Calculated properties

Formula, Symmetry, Case, lab value, Theory, Remark, Result
defect chalcopyrite Al2CdTe4, No. 82, "Al vacancy (V_Al), site 2b at 0 0 0.5", -, r2SCAN+rVV10 with HSE06 band edges, further charges may be stable, "PL FWHM (300 K, electron capture, initial charge -2) 0.27 eV"
BiO4Te, No. 5, small electron polaron, -, r²SCAN, -, trapping energy 0.64 eV; energy level below the conduction band minimum 1.86 eV; energy cost of the lattice distortion 1.22 eV; hopping activation energy Ea 0.64 eV
Os2U, No. 194, -, -, r²SCAN, -, shortest Os–Os bond length 2.61 Å; NN U–Os separation 3.09 Å
LaNPtSi, No. 129, -, -, r²SCAN, "metallic, and in good metals electrons carry most of the heat", electronic thermal conductivity from the Wiedemann–Franz law at 300 K 20 W/(m·K); B/G ratio 2.45; longitudinal wave speed cL 5.05 km s⁻¹; sound velocity vT (shear mode) 2.60 km s⁻¹; vm 2.91 km s⁻¹; TD 338 K; lower limit of lattice thermal conductivity 0.87 W/(m·K)
O8P2W, No. 12, Ta on the W site (Ta_W), -, HSE, -, transition level ε(0/+) measured from the VBM 0.65 eV; donor ionization energy (0/+) 2.94 eV; acceptor ionization energy (-/0) 1.22 eV; transition level ε(-/0) measured down from the CBM 2.37 eV
LaNi2Si3, I4/mmm, -, -, r²SCAN, -, average volume per atom 16.3 Å3/atom
F4FeH, No. 15, -, -, r2SCAN+U+rVV10, -, Fe 3d orbital occupancy per atom 5.5; centre of gravity of the occupied Fe 3d states with respect to the top of the valence band -5.00 eV; H 1s orbital occupancy per atom 0.3; centre of gravity of the occupied H 1s states with respect to the top of the valence band -6.65 eV; F 2p orbital occupancy per atom 5.6; centre of gravity of the occupied F 2p states with respect to the top of the valence band -2.28 eV
MgS2Zn, No. 33, -, -, r2SCAN+rVV10, without LO-TO splitting, ω_max(Γ) 369 cm-1
AlCa6Zn5, No. 65, -, -, r²SCAN, -, plasma frequency ωp 4.72 eV; rms electron group velocity at EF 5.95 ×10⁵ m/s; bulk resistivity × electron mean free path 14.3 ×10⁻¹⁶ Ω m²; minimum plasma frequency 4.44 eV; max. plasma freq. 5.15 eV; electrical resistivity times electron mean free path (ρ·λ) for transport along the best axis 12.3 ×10⁻¹⁶ Ω m²
Al3CoCu2, No. 123, -, -, r²SCAN, -, average volume per atom 12.4 Å3/atom
ScSe3Y, No. 12, "Se vacancy (V_Se), site 4i at 0.25 0 0.74", -, r2SCAN+rVV10 with HSE06 band edges, further charges may be stable, transition level ε(+/2+) measured from the VBM 1.39 eV; transition level ε(+/2+) measured down from the CBM 0.05 eV; transition level ε(0/+) measured from the VBM 1.43 eV; donor ionization energy (0/+) 0.01 eV
Nb2VRh5, Pbam, -, -, r²SCAN, -, average Bader volume per Nb atom 12.5 Å^3; average Bader volume per V atom 10.1 Å^3; average Bader volume per Rh atom 16.4 Å^3
zinc-blende GaSb, F-43m, -1.5% biaxial strain in the (110) plane, "unstrained GaSb (zincblende, F-43m): thermal conductivity = 0.33 W/(cm K)", r²SCAN, -, frequency of the lowest Γ-point optical mode (negative values denote imaginary frequencies) 226.2 cm-1; lattice thermal conductivity (κxx + κyy + κzz)/3 at 300 K 38.89 W/(m·K); average κL at 300 K (isotopically pure) 40.00 W/(m·K)
CuAsSe2, Pnma, "sheet, 1 layer", -, r2SCAN+D3(BJ), -, cleaving energy 0.62 J/m²
O6Ta2Ti, No. 12, -, -, r2SCAN+U, -, magnetization M 0.00 μB per atom
Fe2GaV, No. 225, "(111) surface, terminated by Fe over Ga", -, r²SCAN, -, work function 3.69 eV